DFT results

VAl (space group Cmmm) by r2SCAN → E_coh 4.44 eV per atom, DOS(EF) 0.37 per eV per atom, γ_band 1.74 mJ/(mol K²), crystal density 4.45 g cm⁻³
compound Pt3Pb by r2SCAN → volume change on formation from the elements -11.0 %, ΔHf -45.6 kJ/mol, E(compound) − E(competing phases) 13.2 kJ/mol, elastic modulus (E) 134 GPa, volume modulus of elasticity 192 GPa, polycrystalline shear modulus 49 GPa